Crystal & Symmetry & Theory & Result & measured \\
\hline
Ca2Mn(PO4)2·2H2O & P-1 & r2SCAN+U & energy above hull 0.0 meV/atom; density 3.11 g/cm³ & density 3.095 g/cm³ (fairfieldite, single crystal, calculated from X-ray cell) \\
monoclinic rubidium yttrium actinium oxide Rb2YAcO4 & P2/m, #10 & r2SCAN & energy above hull 40 meV/atom; cohesive energy 5.37 eV/atom; density 5.95 g/cm³; formation energy with spin-orbit coupling -2.812 eV/atom & - \\
trigonal Cs3Ag(SeO4)2 & P-3m1, #164 & r2SCAN & energy above hull 29 meV/atom; cohesive energy 3.61 eV/atom; density 4.78 g/cm³ & - \\
BeP2 & P41212 & r2SCAN & energy above hull 22 meV/atom; cohesive energy 3.90 eV/atom; density 2.39 g/cm³ & BeP2 (phase not stated): density 2.49 g/cm³ \\
KAu3S2 & P-3m1 & r2SCAN+rVV10 & energy above hull 31 meV/atom; cohesive energy 3.52 eV/atom; density 7.55 g/cm³; formation energy with spin-orbit coupling -0.421 eV/atom & - \\
cubic Sr2InSbO6 & Fm-3m, #225 & r2SCAN & energy above hull 40 meV/atom; cohesive energy 4.94 eV/atom; density 6.24 g/cm³; formation energy with spin-orbit coupling -2.378 eV/atom & density 6.34 g/cm³ (cubic) \\
orthorhombic Te2SO7 & Pmn21, #31 & r2SCAN+rVV10 & energy above hull 0.0 meV/atom; cohesive energy 4.07 eV/atom; density 4.65 g/cm³; formation energy with spin-orbit coupling -1.253 eV/atom & density 4.61 g/cm³ (calculated from X-ray cell) \\
trigonal intermetallic Cs3Rb3Bi2 & P3m1, #156 & r2SCAN+rVV10 & energy above hull 25 meV/atom; cohesive energy 1.74 eV/atom; density 4.20 g/cm³; formation energy with spin-orbit coupling -0.502 eV/atom & - \\